Within r2SCAN+rVV10, 2H-GaSb (at a temperature of 600 K) is found to have a median free path (heat carriers) of 100 nm, a median speed (heat carriers) of 2.2 km/s and a median lifetime (heat carriers) of 55 ps.

Within r2SCAN+rVV10, NaLaSe2 in R-3m (at 300 K) is found to have a median free path (heat carriers) of 19 nm, a median speed (heat carriers) of 1.8 km/s and a median lifetime (heat carriers) of 9.9 ps.

cesium copper silver arsenide (Cs4CuAgAs2) in #12 (at a temperature of 300 K) was studied in r2SCAN+rVV10, where its median free path (heat carriers) equals 7.7 nm, its median speed (heat carriers) equals 1.5 km/s and its median lifetime (heat carriers) equals 4.8 ps.

Within r2SCAN meta-GGA, zirconium telluride (Zr2Te) in #62 (at a temperature of 600 K) is found to have a median free path (heat carriers) of 19 nm, a median speed (heat carriers) of 2.4 km/s and a median lifetime (heat carriers) of 7.6 ps.

PdSn in Pnma (at 300 K) was studied in r2SCAN meta-GGA, where its median free path (heat carriers) equals 13 nm, its median speed (heat carriers) equals 2.0 km/s and its median lifetime (heat carriers) equals 6.4 ps.

Within r2SCAN meta-GGA, chalcopyrite As2MgSi in #122 (at a temperature of 600 K) is found to have a median free path (heat carriers) of 100 nm, a median speed (heat carriers) of 2.8 km/s and a median lifetime (heat carriers) of 32 ps.

As2O8ScY in #119 (at a temperature of 300 K) was studied in r2SCAN meta-GGA, where its median free path (heat carriers) equals 27 nm, its median speed (heat carriers) equals 3.5 km/s and its median lifetime (heat carriers) equals 6.8 ps.

As4CdIn4Se in #160 (at a temperature of 300 K) was studied in r2SCAN+rVV10, where its median free path (heat carriers) equals 170 nm, its median speed (heat carriers) equals 2.0 km/s and its median lifetime (heat carriers) equals 76 ps.

Within r2SCAN meta-GGA, barium aluminum sulfide (BaAl4S7) in #31 (at a temperature of 600 K) is found to have a median free path (heat carriers) of 1.2 nm, a median speed (heat carriers) of 1.5 km/s and a median lifetime (heat carriers) of 0.87 ps.

Within r2SCAN meta-GGA, B6Ba7O18Sn in #148 (at a temperature of 300 K) is found to have a median free path (heat carriers) of 21 nm, a median speed (heat carriers) of 2.1 km/s and a median lifetime (heat carriers) of 7.7 ps.

Y2AgAuO4 in P-6m2 (at 300 K) was studied in r2SCAN meta-GGA, where its median free path (heat carriers) equals 72 nm, its median speed (heat carriers) equals 2.7 km/s and its median lifetime (heat carriers) equals 29 ps.

Cu2ZnSiSeS3 in Cm (at 300 K) was studied in r2SCAN meta-GGA, where its median free path (heat carriers) equals 160 nm, its median speed (heat carriers) equals 2.8 km/s and its median lifetime (heat carriers) equals 59 ps.

Within r2SCAN meta-GGA, As2Ca2Mg2O in #139 (at a temperature of 600 K) is found to have a median free path (heat carriers) of 12 nm, a median speed (heat carriers) of 3.3 km/s and a median lifetime (heat carriers) of 3.5 ps.

lanthanum gold oxide (LaAuO2) in #71 (at a temperature of 600 K) was studied in r2SCAN meta-GGA, where its median free path (heat carriers) equals 33 nm, its median speed (heat carriers) equals 1.9 km/s and its median lifetime (heat carriers) equals 15 ps.

europium hydride (EuH2) in #62 (at a temperature of 300 K) was studied in r2SCAN meta-GGA, where its median free path (heat carriers) equals 32 nm, its median speed (heat carriers) equals 1.6 km/s and its median lifetime (heat carriers) equals 20 ps.

Within r2SCAN meta-GGA, CuGeSe7Y3 in #173 (at a temperature of 300 K) is found to have a median free path (heat carriers) of 26 nm, a median speed (heat carriers) of 2.2 km/s and a median lifetime (heat carriers) of 10 ps.